DFT results

- tetragonal Hf9 Pb1 Pd1 Zn3 in P4mm: r²SCAN+rVV10 unit cell volume (Z = 1) 277.3 Å³
- rhombohedral Mg9 Si5 in R-3c: r2SCAN unit cell volume (hexagonal axes, Z = 6) 1619 Å³, volume per atom 19.27 Å³
- tetragonal Al1 La2 O1 Sr1 in P4/mmm: OFR2 unit cell volume 127.0 Å³, number of formula units Z 1
- Ba4N2FBr in R-3m: PBEsol0 unit cell volume (hexagonal axes) 600.8 Å³, number of formula units Z 3
- tetragonal Ba1 F1 Na1 Te1 in P4/nmm: N12 unit cell volume 216.7 Å³, number of atoms in the cell 8
- monoclinic Mo2 Re2 S7 Te1 in Pm: LDA unit cell volume 209.8 Å³, number of formula units Z 1
- HfTi2VSi4 in Pmm2: PET-OMAD-S (machine-learned potential) unit cell volume 118.3 Å³, number of atoms in the cell 8
- FeRuP4 in P2/m: r2SCAN unit cell volume (Z = 1) 81.78 Å³, volume per atom 13.63 Å³
- tetragonal Hf2 O9 Sn1 Sr3 in P4/mmm: SevenNet-0 (machine-learned potential) unit cell volume (15 atoms) 211.7 Å³
- Mg3ZnS4 in P-43m: r2SCAN unit cell volume 175.1 Å³, number of formula units Z 1, volume per atom 21.89 Å³
- RbScSn2F8 in P-1: r2SCAN unit cell volume (Z = 1) 209.9 Å³
- tetragonal germane in I41/a: r²SCAN+D4 unit cell volume 289.6 Å³, number of formula units Z 4
- monoclinic Al3 In2 N8 Y3 in Pm: PBE unit cell volume 230.0 Å³, number of atoms in the cell 16
- CdSb2S3Br2 in P-3m1: r²SCAN+rVV10 unit cell volume (8 atoms) 209.2 Å³
- monoclinic Zn5 Zr1 in P2/m: r2SCAN unit cell volume (6 atoms) 93.80 Å³
- rhombohedral Al1 Ga2 In2 N5 in R-3m: HSE06 unit cell volume (hexagonal axes) 310.6 Å³, number of formula units Z 3